crystal & symmetry & method & remark & magnetic moment per formula unit [μB] \\
\hline
CdNaSb$_{3}$O$_{6}$ & No. 143 & r2SCAN & - & 0.00 \\
CrS & No. 194 & PBEsol & not the ground state & 2.40 \\
Al$_{9}$Ni$_{5}$Li$_{4}$ & No. 164 & PBEsol & - & 0.00 \\
rock-salt SnSe & Fm-3m & r²SCAN+rVV10 & - & 0.00 \\
Ni$_{16}$Co$_{4}$Fe$_{3}$B$_{6}$ & No. 216 & r2SCAN & - & 19.40 \\
Zn$_{3}$Cu$_{3}$PdCo & No. 160 & r2SCAN & - & 0.00 \\
AlGa$_{2}$AsTe$_{3}$ & No. 9 & r²SCAN+rVV10 & - & 0.00 \\
NiMg$_{5}$O$_{6}$ & No. 12 & r²SCAN+rVV10 & other calculations of this phase find no net moment & 2.00 \\
AuCeBaSe$_{2}$S & No. 63 & r²SCAN+rVV10 & - & 0.00 \\
Nb$_{3}$YBa$_{4}$O$_{12}$ & No. 229 & r2SCAN & - & 1.72 \\
Cu3Au-type Ni$_{3}$Pt & - & optPBE-vdW & - & 2.39 \\
Co$_{3}$VN & No. 221 & PBEsol & another spin order may be lower & 4.46 \\
K2Cr(CO3)(PO4) & P21/m & r²SCAN+U & - & 0.00 \\
double perovskite TaAlSr$_{2}$O$_{6}$ & No. 225 & r2SCAN & - & 0.00 \\
NiFeB & No. 46 & r2SCAN & - & 2.68 \\
Sr26MnO27 & Fm-3m & r²SCAN0 & the magnetic order is undecided & 5.00 \\
Ga$_{2}$BeGeP$_{4}$ & No. 121 & r²SCAN+rVV10 & - & 0.00 \\
Be$_{2}$CuBS$_{4}$ & No. 31 & PBEsol & - & 0.00 \\
ErLaPAs & No. 160 & PBE & another spin order may be lower & 2.83 \\
orthorhombic PbSrO$_{3}$ & - & HSE06 & - & 0.00 \\
Tb4FeGa6Ge6 & Im-3m, #229 & r2SCAN & 4f moments left out & 0.00 \\
ZrNiRbF$_{7}$ & No. 63 & r2SCAN & another spin order may be lower & 2.0 \\
CdMg$_{2}$S$_{3}$ & No. 36 & r2SCAN & - & 0.00 \\
Be$_{5}$Zr & No. 191 & r2SCAN & - & 0.00 \\
MnVO3 & Pna21 & r2SCAN & the magnetic order is undecided & 6.0 \\
MoFeCa$_{2}$O$_{6}$ & No. 2 & r²SCAN+U & - & 4.0 \\
Ta2Co21B6 & Fm-3m & r2SCAN & - & 24.86 \\
Co$_{2}$TiGe & No. 225 & PBEsol & - & 1.98 \\
K2LiCdF6 & Fm-3m & r2SCAN & - & 1.0 \\
Pa$_{3}$Sb$_{4}$ & No. 220 & r²SCAN+rVV10 & - & 2.98 \\
GaInZn$_{3}$N$_{4}$ & No. 215 & r2SCAN & - & 0.00 \\
SnRbIO$_{6}$ & No. 182 & r2SCAN & - & 0.00 \\